Calculated properties

formula, functional, remark, result
"amorphous Si-H-N-C (24 at.% H, 15 at.% N and 12 at.% C, balance Si, mass density 2.322 g cm⁻³)", r²SCAN+rVV10, a learned potential made the glass, Young modulus 125.031 GPa; average bond distance 2.026 Å; energy of formation from the elements -0.148 eV per atom; p -0.147 GPa
"amorphous silicon-carbon-nitrogen (25 at.% Si, 50 at.% C and 25 at.% N, mass density 3.194 g cm⁻³)", r²SCAN+rVV10, a learned potential made the glass, Young modulus 369.214 GPa; average coordination number 3.496; average bond distance 1.651 Å; energy of formation from the elements -0.097 eV per atom; p 12.203 GPa